First-principles data

Compound  Symmetry  Case  experiment  Functional  net magnetization [Bohr magnetons per atom]
L12 MnNi3  Pm-3m  +2% uniaxial strain along [001], other dimensions held  unstrained MnNi3 (Cu3Au(L1_2) type, ordered, Pm-3m): saturation moment per atom = 1.1 μB (extrapolated to 0 K, highest reported value)  DFT (r2SCAN)  1.4
Sc2Fe2CoRu  No. 12  -  -  DFT (r2SCAN)  1.0
Y2Fe2B2C  No. 12  -  -  DFT (r2SCAN)  0.0
Ba2CuNiO4  No. 12  -3% biaxial strain in the (001) plane  -  optB88-vdW  0.1
NiAu  No. 129  at 6 GPa  -  LDA+SOC  0.2
MgBO2F  Pbca  -  -  DFT (r2SCAN)  0.0
V3Te2Se  No. 12  -  -  r2SCAN+rVV10  0.0
AgP2  No. 14  -  -  DFT (r2SCAN)  0.0
gillespite-type SrCrSi4O10  -  -  -  r2SCAN+U  0.0
Pt7Ni2  No. 162  -  -  DFT (r2SCAN)  0.5
NbCo2Zn  No. 225  -  -  optB88-vdW  0.2
Pt3Zn5Sn2  R-3m  -  -  DFT (r2SCAN)  0.0
NaAcTc2O8  No. 82  -  -  DFT (r2SCAN)  0.0
Rb2SrCr3H12  No. 166  -  -  DFT (r2SCAN)  0.0
Fe4Ir15Pd  P4/mmm  -  -  DFT (r2SCAN)  0.0
WO3  No. 184  -  -  DFT (r2SCAN)  0.0
Cs7Co4Se8  No. 15  -  -  r2SCAN+rVV10  0.0
LiAgGa2S4  No. 7  -  -  DFT (r2SCAN)  0.0
TiTaPt2  P4/mmm  -  -  DFT (r2SCAN)  0.2
BaOsF6(11-20) surface  No. 166  7.5 Å film  -  hybrid DFT (HSE06)  0.2
MgV4O10  No. 38  -  -  r2SCAN+U  0.0
Ba4Ag  Fdd2  -  -  DFT (r2SCAN)  0.1
VRh  No. 221  -  -  DFT (r2SCAN)  1.0
CaPt2B  No. 180  -  -  r2SCAN+rVV10  0.0